Within DFT (r2SCAN), SrSnF6 in R-3 is found to have a shear modulus of 8.1 GPa, a Young's modulus of 13.5 GPa, a Poisson ratio of -0.16, a density of 3.33 g/cm³, a hydrostatic bulk modulus of 1.9 GPa and a universal anisotropy index of 8.9.
Al$_{\mathrm{Ge}}$ in alpha-PbO2-type germanium oxide in Pbcn, no. 60 was studied in DD-RSH-CAM (remark: further charges may be stable), where its transition level above valence band (0/-1) equals 1.74 eV and its transition level below conduction band (0/-1) equals 3.51 eV.
Within r2SCAN+rVV10, monoclinic strontium selenite in P2$_{1}$/c, no. 14 is found to have a mean phonon frequency (Sr) of 123 cm-1, a mean phonon frequency (Se) of 260 cm-1 and a mean phonon frequency (O) of 409 cm-1.
Na2PbHfCl8 in P2/m was studied in r2SCAN+rVV10 shifted to the HSE06 gap, where its refractive index at long wavelengths equals 1.83, its electronic permittivity equals 3.35, its refractive index at 589 nm equals 1.88, its birefringence at long wavelengths equals 0.096, its birefringence at 589 nm equals 0.116 and its Abbe number equals 23.
Within r2SCAN+rVV10, orthorhombic Cs$_{3}$PtO$_{2}$ in Pnnm, no. 58 is found to have an energy above hull of 0.0 meV/atom, a cohesive energy of 3.46 eV/atom, a density of 6.15 g/cm³ and a formation energy with spin-orbit coupling of -1.098 eV/atom.
V$_{\mathrm{Mg}}$ in trigonal Mg$_{2}$Al$_{2}$Se$_{5}$ in P$\bar{3}$m1, no. 164 was studied in r2SCAN+rVV10 with HSE06 band edges, where its zero phonon line (electron capture at charge -1) equals 1.03 eV, its relaxation energy (electron capture at charge -1) equals 0.49 eV, its mean phonon energy (electron capture at charge -1) equals 35 meV, its lower bound on the Huang Rhys factor (electron capture at charge -1) equals 14.1, its classical barrier to nonradiative capture (electron capture at charge -1) equals 0.15 eV and its emission peak if radiative (electron capture at charge -1) equals 0.54 eV.
Within r2SCAN+rVV10, monoclinic Tl$_{2}$TbBiSe$_{4}$ in P2/m, no. 10 is found to have a volume of 29.1 Å³/atom.
Cr$_{\mathrm{Cu}}$ in monoclinic Cu$_{2}$Ga$_{2}$SeS$_{3}$ in C2, no. 5 was studied in r2SCAN with HSE06 band edges, where its zero phonon line (electron capture at charge +1) equals 1.01 eV, its relaxation energy (electron capture at charge +1) equals 0.18 eV, its mean phonon energy (electron capture at charge +1) equals 26 meV, its lower bound on the Huang Rhys factor (electron capture at charge +1) equals 6.9, its classical barrier to nonradiative capture (electron capture at charge +1) equals 0.97 eV and its emission peak if radiative (electron capture at charge +1) equals 0.83 eV.